{"formula": "Cd2SnS4", "sg": "I-4, tetragonal", "xc": "HSE06+D3", "cell volume (Z = 2) [Å³]": 340.9, "volume per atom [Å³]": 24.35}
{"formula": "Be5Hf", "sg": "P6/mmm, hexagonal", "xc": "HSE06", "cell volume [Å³]": 60.65, "number of atoms in the cell": 6}
{"formula": "CsSnICl2", "sg": "P4/mmm, tetragonal", "xc": "r2SCAN", "cell volume [Å³]": 196.4, "number of formula units Z": 1}
{"formula": "KLiIn2I8", "sg": "P-3, trigonal", "xc": "r2SCAN+rVV10", "cell volume (12 atoms) [Å³]": 488.9}
{"formula": "chalcopyrite CdGeP2", "sg": "I-42d, tetragonal", "xc": "SevenNet-0 (machine-learned potential)", "cell volume (Z = 4) [Å³]": 371.1}
{"formula": "perovskite YScO3", "xc": "BLYP", "cell volume (20 atoms) [Å³]": 257.6}
{"formula": "CsAuO", "sg": "Cmcm", "xc": "PBEsol", "cell volume (Z = 4) [Å³]": 356.7}
{"formula": "A15 Mo3Si", "xc": "PBE+D3", "cell volume (8 atoms) [Å³]": 114.6, "volume per atom [Å³]": 14.32}
{"formula": "SrPtGe3", "sg": "I4mm, tetragonal", "xc": "LDA", "cell volume (Z = 2) [Å³]": 197.4, "volume per atom [Å³]": 19.74}
{"formula": "AgAuS2", "sg": "C2/m", "xc": "LDA", "cell volume (Z = 2) [Å³]": 147.8}
{"formula": "ZrRuSi", "sg": "Pnma, orthorhombic", "xc": "r2SCAN", "cell volume [Å³]": 193.6, "number of atoms in the cell": 12, "volume per atom [Å³]": 16.13}
{"formula": "Sr2CrF6", "sg": "P4/mbm", "xc": "r2SCAN+U", "cell volume (18 atoms) [Å³]": 306.4}
{"formula": "TaH", "sg": "Cccm, orthorhombic", "xc": "r2SCAN+rVV10", "cell volume (Z = 4) [Å³]": 81.36}
{"formula": "Co3Pd2Ni3", "sg": "R3m", "xc": "EAM (force field)", "cell volume (hexagonal axes, Z = 3) [Å³]": 292.7}
{"formula": "HfSbPS6", "sg": "P-1", "xc": "r2SCAN+rVV10", "cell volume (Z = 2) [Å³]": 431.8, "volume per atom [Å³]": 23.99}
{"formula": "LaIr4Sn3Sb9", "sg": "R3, rhombohedral", "xc": "r2SCAN+rVV10", "cell volume (hexagonal axes) [Å³]": 1218, "number of formula units Z": 3}